{"formula": "hexagonal TaRhGa", "sg": "P6̄2m", "xc": "r²SCAN", "cell volume V [Å³]": 136.8, "number of formula units Z": 3}
{"formula": "tetragonal Mn₂CoPdNi₁₂", "sg": "I4/mmm", "xc": "PET-OMat-S (machine-learned potential)", "cell volume (32 atoms) [Å³]": 363.6, "volume per atom [Å³]": 11.36}
{"formula": "vacancy-ordered double perovskite Cs₂ZrCl₆", "xc": "GGA-PBEsol", "cell volume (36 atoms) [Å³]": 1129, "volume per atom [Å³]": 31.36}
{"formula": "rhombohedral LiBaLaTeO₆", "sg": "R3", "xc": "r²SCAN+rVV10", "unit-cell volume (hexagonal axes, Z = 3) [Å³]": 386.1}